First-principles data

Formula	Space group	Case	Method	Strain averaged over the two transverse directions [%]
TaW₃SSe₇	P3m1, no. 156	-1.5% uniaxial deformation along [11-20]	r2SCAN+D3(BJ)	0.280
calcite-type InBO₃	-	+1% uniaxial deformation along [1-100]	r²SCAN	-0.358
CuFeS2	I-4	+1.5% uniaxial strain along [001]	GGA-PBEsol	-0.574